Calculated properties

## BaMn2O(AsO4)2 (C2), temperature: 300
Boltzmann equation in the hybrid HSE06 results
remark: without scattering by spins
orientationally averaged κph at T = 300 K from the BTE with HSE06 force constants: 2.55 W m⁻¹ K⁻¹
HSE06 Boltzmann-transport lattice thermal conductivity κl along the poorest-conducting direction at 300 K: 1.44 W m⁻¹ K⁻¹
ratio of largest to smallest principal lattice thermal conductivity at 300 K from the phonon Boltzmann equation at the HSE06 level: 2.53

## Ca3SbBO3 (P63/mmc), temperature: 300
Boltzmann equation in the hybrid HSE06 results
orientationally averaged κph at T = 300 K from the BTE with HSE06 force constants: 2.23 W m⁻¹ K⁻¹
HSE06 Boltzmann-transport lattice thermal conductivity κl along the poorest-conducting direction at 300 K: 2.11 W m⁻¹ K⁻¹
ratio of largest to smallest principal lattice thermal conductivity at 300 K from the phonon Boltzmann equation at the HSE06 level: 1.17
average phonon linewidth as a percentage of frequency at 300 K from a BTE calculation at the HSE06 level: 5.83 %
wave-like tunneling fraction of κL at 300 K from the Boltzmann transport equation with HSE06: 12.90 %